At the r2SCAN+U level, TlUV2O8 (P-3m1) shows a spacing between the uppermost valence band and the next one of like spin of 1.00 eV and a depth of the opposite-spin valence-band top below the VBM of 1.04 eV. At the r2SCAN level, the scandium tungsten nitride ScWN3 (P2_1/m) shows a shear elastic modulus of 61.8 GPa, an elastic modulus of 162 GPa, a Poisson's ratio (μ) of 0.31, a density of 6.48 g/cm^3, a bulk modulus B of 140 GPa and a universal elastic anisotropy index of 0.80. According to r2SCAN, YTiCo2 intermetallic (P4/mmm) (remark: metallic, and in good metals electrons carry most of the heat) has a ratio of bulk to shear moduli (K/G) of 1.75, a compressional wave velocity of 5.35 km/s, a transverse elastic wave velocity vt of 3.05 km/s, a mean sound velocity vm of 3.38 km/s, a θ_Debye of 399 K and a κ_min of 1.0 W m-1 K-1. According to r2SCAN, HfNbO4 (Cmmm) has an electron effective mass along the b axis of 0.96 mₑ, a conduction-band effective mass along c of 1.6 mₑ and a me* along a of 1.8 mₑ. According to r2SCAN+rVV10, Cu2PF (P-1) has a V/N of 13.6 Å³/atom. At the r2SCAN level, the yttrium indium aluminum oxide Y3In2Al3O12 (Ia-3d) shows a formation energy from the elements of -3.18 eV/atom. At the r2SCAN level, Zn3GaRhO6 (R3m) (at 600 K) shows a median mean free path Λ of thermal energy carriers of 29 nm, a median speed of heat-carrying phonons of 3.1 km/s and a τ_median of heat-conducting phonons of 9.3 ps. According to r2SCAN+U, the potassium manganese oxide K3Mn2O8 (R-3m) has a μ_Mn of 0.49 Bohr magnetons. At the r2SCAN level, Ti4Ru3Pd intermetallic (Pmmm) shows an EFG Vzz (Pd) of 2.54 ×10²¹ V/m², a quadrupole asymmetry parameter for palladium of 0.45, an absolute value of the nuclear quadrupole coupling constant of palladium of 40.6 MHz and a highest zero-field quadrupole resonance frequency of the Pd nuclei of 11.7 MHz. According to HSE06, ScAgCuIn intermetallic (F-43m) has an elastic stiffness coefficient c44 of 66.50 GPa and a VRH Poisson's ratio of 0.326. At the r2SCAN level, spinel MgLu2S4 (for T = 600 K) shows an upper cut-off frequency enclosing 50% of the integrated spectral thermal conductivity κ(ω) of 36 cm⁻¹ and an upper cut-off frequency enclosing 90% of the integrated spectral thermal conductivity κ(ω) of 84 cm⁻¹. According to r2SCAN, Mg4Ir2InSn intermetallic (P-6m2) has a width of the hyperbolic frequency range of 0.00 eV and an average imaginary part of the interband relative permittivity (800–2500 nm) of 21.